Computed values

F-43m AlP(110) on R3c ZnSnO3(11-20) by r²SCAN+rVV10 with HSE06 band edges -> valence band offset of the film with respect to the substrate 1.64 eV, conduction band offset of the film with respect to the substrate 0.76 eV
F-43m AlAs(110) on Fd-3m ZnAl2S4(110) by r²SCAN+rVV10 with HSE06 band edges -> valence band offset of the film with respect to the substrate 1.45 eV, conduction band offset of the film with respect to the substrate 0.0171 eV
Fm-3m NaI(100) on I-42d CuGaS2(110), fit 2 by r²SCAN+rVV10 with HSE06 band edges -> valence band offset of the film with respect to the substrate -1.10 eV, conduction band offset of the film with respect to the substrate 1.18 eV
hexagonal MoS₂(0001)/monoclinic ScAl₃N₄(010) [wurtzite (11-20)] by r²SCAN+rVV10 with HSE06 band edges -> valence band offset of the film with respect to the substrate 0.562 eV, conduction band offset of the film with respect to the substrate -3.03 eV
cubic ZnSe(110)/cubic GaP(110) by r²SCAN+rVV10 with HSE06 band edges -> valence band offset of the film with respect to the substrate -0.480 eV, conduction band offset of the film with respect to the substrate -0.351 eV
orthorhombic YCuS₂(100)/trigonal Nd₂O₂Se(011̄1) by r²SCAN+rVV10 with HSE06 band edges (remark: 4f levels left out) -> valence band offset of the film with respect to the substrate 0.354 eV, conduction band offset of the film with respect to the substrate 0.0230 eV
cubic Li₃NbO₄(110)/orthorhombic Au₂O₃(110) by r²SCAN+rVV10 with HSE06 band edges -> valence band offset of the film with respect to the substrate -0.32 eV, conduction band offset of the film with respect to the substrate 2.66 eV
tetragonal MgGeP₂(101)/tetragonal AgGaS₂(101), fit 3 by r²SCAN+rVV10 with dielectric-dependent hybrid r²SCAN band edges (remark: this method missed its lab check) -> valence band offset of the film with respect to the substrate 0.04 eV, conduction band offset of the film with respect to the substrate -0.35 eV
trigonal Si₃N₄(101̄0)/tetragonal SnO(001) by r²SCAN+rVV10 with HSE06 band edges -> valence band offset of the film with respect to the substrate -1.77 eV, conduction band offset of the film with respect to the substrate 4.13 eV
cubic ErNiSb(110)/orthorhombic BaPdS₂(110) by r²SCAN+rVV10 with HSE06 band edges (remark: 4f levels left out) -> valence band offset of the film with respect to the substrate 1.07 eV, conduction band offset of the film with respect to the substrate 0.27 eV
orthorhombic Cu₂MgSiSe₄(010)/cubic Si(111) by r²SCAN+rVV10 with HSE06 band edges -> valence band offset of the film with respect to the substrate -0.922 eV, conduction band offset of the film with respect to the substrate 0.0786 eV
P-4m2 AlInAs2(100) [zincblende (110)] on F-43m LiAlGe(110) by r²SCAN+rVV10 with HSE06 band edges -> valence band offset of the film with respect to the substrate -1.08 eV, conduction band offset of the film with respect to the substrate -0.01 eV
orthorhombic SrCaGe(101)/orthorhombic SiSe₂(100) by r²SCAN+rVV10 with HSE06 band edges -> valence band offset of the film with respect to the substrate 2.15 eV, conduction band offset of the film with respect to the substrate 0.35 eV
P-4m2 HgCdTe2(001) [zincblende (100)] on I-42d AgInTe2(001) by r²SCAN+rVV10 with HSE06 band edges (remark: not checked against measurements) -> valence band offset of the film with respect to the substrate -0.12 eV, conduction band offset of the film with respect to the substrate -0.49 eV
orthorhombic GeS(100)/cubic TlBr(110) by r²SCAN+rVV10 with HSE06 band edges -> valence band offset of the film with respect to the substrate 0.62 eV, conduction band offset of the film with respect to the substrate 0.45 eV
rhombohedral Fe₂O₃(0001)/orthorhombic SrCaSn(001) by r²SCAN+rVV10 with HSE06 band edges -> valence band offset of the film with respect to the substrate -2.33 eV, conduction band offset of the film with respect to the substrate 0.49 eV
rhombohedral Ga₂O₃(101̄1)/rhombohedral MgCO₃(101̄4) by r²SCAN+rVV10 with HSE06 band edges -> valence band offset of the film with respect to the substrate 0.180 eV, conduction band offset of the film with respect to the substrate -2.34 eV
orthorhombic CdP₂(010)/tetragonal ZnP₂(001) by r²SCAN+rVV10 with HSE06 band edges -> valence band offset of the film with respect to the substrate 0.86 eV, conduction band offset of the film with respect to the substrate 0.85 eV
cubic Mg₂Si(111)/monoclinic La₂SiO₅(100) by r²SCAN+rVV10 with HSE06 band edges -> valence band offset of the film with respect to the substrate 4.15 eV, conduction band offset of the film with respect to the substrate -1.56 eV
P42/mnm MgH2(100) on Imma MgB7(011) by r²SCAN+rVV10 with HSE06 band edges -> valence band offset of the film with respect to the substrate -2.27 eV, conduction band offset of the film with respect to the substrate 0.46 eV
monoclinic LaNbO₄(010)/cubic SiGe(110) by r²SCAN+rVV10 with HSE06 band edges -> valence band offset of the film with respect to the substrate -4.38 eV, conduction band offset of the film with respect to the substrate -0.126 eV
tetragonal YPO₄(100)/tetragonal Ba₂ZrO₄(110), fit 2 by r²SCAN+rVV10 with HSE06 band edges -> valence band offset of the film with respect to the substrate -2.13 eV, conduction band offset of the film with respect to the substrate 1.13 eV
F-43m GaSb(100) on I-42d CdSnAs2(100), fit 3 by HSE06 hybrid DFT (remark: not checked against measurements) -> valence band offset of the film with respect to the substrate 0.49 eV, conduction band offset of the film with respect to the substrate 0.96 eV
cubic CdTe(110)/rhombohedral Ba₃As₂O₈(011̄2) by r²SCAN+rVV10 with HSE06 band edges -> valence band offset of the film with respect to the substrate 2.62 eV, conduction band offset of the film with respect to the substrate -2.36 eV
P42/m PdS(110) on F-43m BAs(110) by r²SCAN+rVV10 with HSE06 band edges -> valence band offset of the film with respect to the substrate -0.470 eV, conduction band offset of the film with respect to the substrate -1.34 eV
cubic CaF₂(111)/tetragonal ZrSiO₄(100) by r²SCAN+rVV10 with HSE06 band edges -> valence band offset of the film with respect to the substrate -1.35 eV, conduction band offset of the film with respect to the substrate 1.65 eV
cubic ZnAl₂S₄(110)/monoclinic MgWO₄(110) by r²SCAN+rVV10 with HSE06 band edges -> valence band offset of the film with respect to the substrate 2.67 eV, conduction band offset of the film with respect to the substrate 1.27 eV
tetragonal BaCu₂O₂(001)/cubic AlP(110) by r²SCAN+rVV10 with HSE06 band edges -> valence band offset of the film with respect to the substrate 0.53 eV, conduction band offset of the film with respect to the substrate 0.84 eV
cubic Na₂O(110)/cubic Cu₃NbS₄(110) by r²SCAN+rVV10 with HSE06 band edges -> valence band offset of the film with respect to the substrate -0.406 eV, conduction band offset of the film with respect to the substrate 0.608 eV
Pm-3m Sr3BiN(110) on Pnma CaTiO3(100) by r²SCAN+rVV10 with HSE06 band edges -> valence band offset of the film with respect to the substrate 3.80 eV, conduction band offset of the film with respect to the substrate 0.59 eV
Ibam SiSe2(100) on Pnma K2SO4(100) by r²SCAN+rVV10 with HSE06 band edges -> valence band offset of the film with respect to the substrate 0.597 eV, conduction band offset of the film with respect to the substrate -4.33 eV
tetragonal Cu₂CdSnTe₄(001)/cubic MgO(100) by r²SCAN+rVV10 with HSE06 band edges -> valence band offset of the film with respect to the substrate 2.04 eV, conduction band offset of the film with respect to the substrate -4.14 eV